* InCr₄NiSe₈ in F-43m, +1.5% [001] uniaxial strain: DFT (r2SCAN) mean atomic volume 21.3 Å^3/atom
* BeGePSb in Cc: hybrid DFT (HSE06) mean atomic volume 20.9 Å^3/atom
* BaLaSi₂ in Cmcm: DFT (PBEsol) mean atomic volume 27.8 Å^3/atom
* InGaPSb in P3m1: DFT (LDA) mean atomic volume 26.1 Å^3/atom
* Zr₃Se in Cmcm, +4.5% [010] uniaxial strain: MACE-MPA-0 (machine-learned potential) mean atomic volume 21.0 Å^3/atom
* Mg₈TiHg₇ in I4/mmm: DFT (r2SCAN) mean atomic volume 20.5 Å^3/atom
* HfTi₂Ga₄ in Immm: DFT (r2SCAN) mean atomic volume 16.4 Å^3/atom
* BaSrZn₄Bi₄ in P4/mmm, 1/1 superlattice: DFT (PBEsol) mean atomic volume 26.9 Å^3/atom